crystal; symmetry; theory; volume [Å³ per atom]
Al6Ge5; R-3c; DFT (r2SCAN); 20.1